Within r2SCAN meta-GGA, MnAu<sub>6</sub>Al<sub>2</sub> (space group C2/m) is found to have an energy above the convex hull of 4 meV/atom, a cohesion energy of 3.75 eV/atom, a DOS at E<sub>F</sub> of 0.25 per eV per atom, a band value of the electronic specific heat coefficient of 5.31 mJ/(mol K²), a calculated density of 14.38 g/cm³ and a formation energy E<sub>f</sub> calculated with spin–orbit coupling (SOC) of -0.328 eV/atom.

Within r2SCAN meta-GGA, SrYPd<sub>2</sub>P<sub>2</sub> (space group P-3m1) is found to have an energy above the convex hull of 0.0 meV/atom, a cohesion energy of 4.76 eV/atom, a DOS at E<sub>F</sub> of 0.21 per eV per atom, a band value of the electronic specific heat coefficient of 2.94 mJ/(mol K²) and a calculated density of 6.13 g/cm³.